Simulation summary

When orthorhombic Ti-Co-Al compound TiCo3Al2 (space group Cmmm) is calculated with r2SCAN, the 44 component of the elastic stiffness tensor in Voigt notation is 129 GPa, the 55 component of the elastic stiffness tensor in Voigt notation is 130 GPa and the 66 component of the elastic stiffness tensor in Voigt notation is 85.7 GPa.
When orthorhombic K2AlF5·H2O (space group Cmcm) is calculated with r2SCAN, the 11 component of the elastic stiffness tensor in Voigt notation is 23.0 GPa, the 12 component of the elastic stiffness tensor in Voigt notation is 20.7 GPa, the 13 component of the elastic stiffness tensor in Voigt notation is 8.5 GPa, the 22 component of the elastic stiffness tensor in Voigt notation is 55.4 GPa, the 23 component of the elastic stiffness tensor in Voigt notation is 29.3 GPa and the 33 component of the elastic stiffness tensor in Voigt notation is 97.1 GPa.
We ran r2SCAN on La2YAg2Al7 (space group R-3m) and found that its 11 component of the elastic stiffness tensor in Voigt notation is 143 GPa, its 12 component of the elastic stiffness tensor in Voigt notation is 40.5 GPa, its 13 component of the elastic stiffness tensor in Voigt notation is 52.7 GPa, its 33 component of the elastic stiffness tensor in Voigt notation is 159 GPa, its 44 component of the elastic stiffness tensor in Voigt notation is 52.5 GPa and its 14 component of the elastic stiffness tensor in Voigt notation is -5.4 GPa.
We ran r2SCAN on cubic Ca-Cu-In compound Ca12Cu6In (space group Im-3) and found that its 11 component of the elastic stiffness tensor in Voigt notation is 46.7 GPa, its 12 component of the elastic stiffness tensor in Voigt notation is 18.9 GPa and its 44 component of the elastic stiffness tensor in Voigt notation is 11.9 GPa.
When triclinic magnesium zirconium nitride MgZr6N (space group P-1) is calculated with r2SCAN, the 11 component of the elastic stiffness tensor in Voigt notation is 134 GPa, the 12 component of the elastic stiffness tensor in Voigt notation is 41.6 GPa, the 13 component of the elastic stiffness tensor in Voigt notation is 51.7 GPa, the 22 component of the elastic stiffness tensor in Voigt notation is 164 GPa, the 23 component of the elastic stiffness tensor in Voigt notation is 52.3 GPa and the 33 component of the elastic stiffness tensor in Voigt notation is 182 GPa.
We ran r2SCAN on tetragonal lanthanum zinc silicide LaZn3Si (space group I4mm) and found that its 11 component of the elastic stiffness tensor in Voigt notation is 151 GPa, its 12 component of the elastic stiffness tensor in Voigt notation is 46.8 GPa, its 13 component of the elastic stiffness tensor in Voigt notation is 59.0 GPa, its 33 component of the elastic stiffness tensor in Voigt notation is 132 GPa, its 44 component of the elastic stiffness tensor in Voigt notation is 74.0 GPa and its 66 component of the elastic stiffness tensor in Voigt notation is 56.8 GPa.
We ran r2SCAN on tetragonal Ta-Pd-Pt compound TaPdPt6 (space group P4/mmm) and found that its 11 component of the elastic stiffness tensor in Voigt notation is 394 GPa, its 12 component of the elastic stiffness tensor in Voigt notation is 164 GPa, its 13 component of the elastic stiffness tensor in Voigt notation is 225 GPa, its 33 component of the elastic stiffness tensor in Voigt notation is 367 GPa, its 44 component of the elastic stiffness tensor in Voigt notation is 124 GPa and its 66 component of the elastic stiffness tensor in Voigt notation is 69.1 GPa.
We ran r2SCAN+rVV10 on tetragonal Sr4SeS3 (space group P4/mmm) and found that its 11 component of the elastic stiffness tensor in Voigt notation is 95.6 GPa, its 12 component of the elastic stiffness tensor in Voigt notation is 43.2 GPa, its 13 component of the elastic stiffness tensor in Voigt notation is 17.3 GPa, its 33 component of the elastic stiffness tensor in Voigt notation is 122 GPa, its 44 component of the elastic stiffness tensor in Voigt notation is 26.1 GPa and its 66 component of the elastic stiffness tensor in Voigt notation is 52.2 GPa.